Simulation summary

We ran r2SCAN on tetragonal Ag2AlBSe4 (I-4) and found that its gap slope with pressure is 64.9 meV/GPa, its theoretical gap slope with log volume is -4.42 eV, its theoretical least direct gap slope with log volume is -3.95 eV and its hydrostatic bulk modulus is 68.1 GPa.

We ran r2SCAN+rVV10 on cubic Fr2NaBiBr6 (Fm-3m) and found that its gap slope with pressure is 7.2 meV/GPa, its theoretical gap slope with log volume is -0.14 eV, its theoretical least direct gap slope with log volume is -0.61 eV and its hydrostatic bulk modulus is 20.2 GPa.

When cubic cesium hexafluoromanganate(IV) (Fm-3m) is calculated with r2SCAN+U, the gap slope with pressure is -53.0 meV/GPa, the theoretical gap slope with log volume is 1.00 eV, the theoretical least direct gap slope with log volume is 0.21 eV, the log moment slope with log volume is 0.02 and the hydrostatic bulk modulus is 18.8 GPa.

We ran r2SCAN+U on rhombohedral SrBiMnFeO6 (R3) and found that its gap slope with pressure is 29.6 meV/GPa, its theoretical gap slope with log volume is -4.57 eV, its theoretical least direct gap slope with log volume is -4.82 eV, its log moment slope with log volume is 0.12 and its hydrostatic bulk modulus is 154 GPa.